{"compound": "Ruddlesden-Popper Ba2ZrO4", "space_group": "I4/mmm", "method": "r²SCANh", "total spin moment per formula unit [μB]": 0.00}
{"compound": "CsCl-type AlFe", "method": "AM05", "magnetic moment [μB per formula unit]": 0.69}
{"compound": "Ni₈CoRu₃", "space_group": "Pmmm", "method": "DFT (PBEsol)", "remark": "doubtful; another spin order may be lower", "magnetic moment [μB/formula unit]": 2.43}
{"compound": "Al₄FeW", "space_group": "P4/mmm", "method": "DFT (r2SCAN)", "total magnetic moment per formula unit [μB]": 0.00}
{"compound": "PtFe₃", "space_group": "I4/mmm", "method": "HISS", "remark": "doubtful: the run may have ended in a false, metastable or unconverged electronic or spin state", "magnetic moment per formula unit [μB]": 9.85}
{"compound": "Zn₃Cu₄Ge", "space_group": "Im3̄m", "method": "DFT (r2SCAN)", "total magnetic moment [μB per formula unit]": 0.00}
{"compound": "AuEuTeF", "space_group": "P4/nmm", "method": "DFT (PBEsol)", "remark": "another spin order may be lower", "total magnetic moment per formula unit [μB]": 6.99}
{"compound": "SrMnTc2O6", "space_group": "Pmc21", "method": "r²SCAN+U", "total magnetic moment [μB/formula unit]": 0.00}
{"compound": "double perovskite CoCa₂TeO₆", "method": "r²SCAN+rVV10", "remark": "other calculations of this phase find no net moment", "total magnetic moment [μB/formula unit]": 3.0}
{"compound": "Sc3Hf", "space_group": "Pm-3m", "method": "DFT (PBE)", "net magnetic moment [μB per formula unit]": 0.00}
{"compound": "GaIn₄P₅", "space_group": "C2", "method": "DFT (r2SCAN)", "total spin moment [μB/formula unit]": 0.00}
{"compound": "Hg₂GeF₆", "space_group": "P1̄", "method": "DFT (r2SCAN)", "net magnetic moment [μB per formula unit]": 0.00}
{"compound": "ZnSiAsP", "space_group": "Cc", "method": "r²SCAN+rVV10", "total magnetic moment per formula unit [μB]": 0.00}
{"compound": "CoTa", "space_group": "Pm3̄m", "method": "DFT-LDA", "remark": "not the ground state", "magnetic moment [μB per formula unit]": 0.00}
{"compound": "MnInCaF₆", "space_group": "P312", "method": "BLYP", "remark": "another spin order may be lower", "net moment [μB/formula unit]": 4.00}
{"compound": "AlGaLi₂Si₂", "space_group": "P4̄m2", "method": "hybrid DFT (HSE06)", "magnetic moment [μB/formula unit]": 0.00}